crystal; symmetry; system; theory; remark; result
Sn(101) [I41/amd]/TaS2(0001) [P63/mmc]; -; -; r²SCAN+rVV10; -; "work per unit area to separate the interface into two free surfaces 0.95 J/m²; minimum atom–atom distance between film and substrate 2.66 Å; contact potential -1.78 eV"
LaNi2Si2; I4/mmm; -; r²SCAN; -; "plasma frequency along the a axis 4.4 eV; Drude plasma energy ħω_p in the c direction 5.2 eV"
Cs3NaZn2Sn2; Pm; -; r²SCAN; -; "Bader partial charge averaged over Cs sites 0.67 e; Bader partial charge averaged over Na sites 0.77 e; Bader partial charge averaged over Zn sites -0.23 e; Bader partial charge averaged over Sn sites -1.16 e"
Ta2Mo5; R-3m; -; HSE12s; -; near-Fermi-level density of states (DOS, window half-width ≈ 0.2 eV) 0.351 states/eV per atom
Cd3Zn2SeTe4; Imm2; -; PET-MAD-S 1.6 (machine-learned potential); -; lowest zone-center optical phonon frequency (negative if imaginary) 30.41 1/cm
Li2FeI4; P-42m; -; r²SCAN+U+rVV10; -; "Néel temperature 1.4 K; TMF 2.9 K; Weiss temperature -7.0 K; magnon bandwidth 0.64 meV"
BiPaS4; P2/m; -; r²SCAN+rVV10; -; "hole mass 6° off the ab-plane normal 0.34 m0; b-axis hole effective mass 3.7 m0; hole effective mass at 6° from the a axis 4.3 m0"
ZnIn2Cl4; P21/m; -; r²SCAN+rVV10; -; theoretical Eg 2.82 eV
Zr6Ni16Ge7; Fm-3m; (110) surface; RPBE; -; "RPBE ΔE_ads(*O) -2.49 eV; adsorption energy of CO calculated with the RPBE functional -1.81 eV; ΔE_O* − ΔE_CO* from RPBE -0.67 eV"
Ag2PbZrCl8; P-1; -; r²SCAN+rVV10; -; "energy above the convex hull 45 meV per atom; crystal binding energy relative to isolated atoms 3.61 eV atom⁻¹; crystal density 4.27 g cm⁻³; formation energy with SOC -1.423 eV atom⁻¹"
Rb2CuNiCl6; P-3m1; (0001) plane strained biaxially by +1%; PBEsol; -; "spin polarization near the Fermi level -15.22 %; maximum site-projected spin moment 1.286 μB"
HfGeSe; P4/nmm; -; r²SCAN+SOC; The undoped crystal's own electrons and holes change the coefficient by 10 μV/K or more up to 10²⁰ per cm³ at 300 K, up to 10²¹ at 600 K and up to 10²¹ at 900 K, and the second set's often at heavier doping and lower temperature too. Those values hang on the overlap, and on giving electrons and holes the same relaxation time. r2SCAN can close a real gap. HSE06 gives these bands no gap; "Sa (undoped, 300 K) 19 uV/K; Sa (undoped, 600 K) 24 uV/K; Sa (undoped, 900 K) 28 uV/K; undoped c-axis Seebeck coefficient at 900 K -45 uV/K"
LiBaBS3; P21/c; free holes; HSE06+SOC; -; "Seebeck coefficient at 900 K and a carrier concentration of 1e+18 cm⁻³ 682 uV/K; Seebeck coefficient at 900 K and a carrier concentration of 1e+19 cm⁻³ 484 uV/K; Seebeck coefficient at 900 K and a carrier concentration of 1e+20 cm⁻³ 288 uV/K; Seebeck coefficient at 900 K and a carrier concentration of 1e+21 cm⁻³ 107 uV/K"
pyrochlore Y2Hf2O7; Fd-3m; -; r²SCAN; -; "crystal density 7.51 g cm⁻³; decomposition energy (negative if stable) 34 meV per atom; crystal binding energy relative to isolated atoms 7.55 eV atom⁻¹"
InGaO3(0001) [P63/mmc] on top of BiO2(100) [C2/c]; -; -; r²SCAN+rVV10 with HSE06 band edges; -; "ΔEv (InGaO3 relative to BiO2) -0.25 eV; ΔEc (InGaO3 relative to BiO2) 0.74 eV"
L12 Cu3Al; Pm-3m; dilute Ca solute; r²SCAN; -; "solution energy of Ca on the Al site 1.37 eV; enthalpy of solution of Ca substituting for Al at the solubility limit 2.05 eV; change in supercell volume on replacing one aluminum atom with calcium 12.6 Å³; Ca–vacancy binding energy for Ca on the Al site 0.66 eV"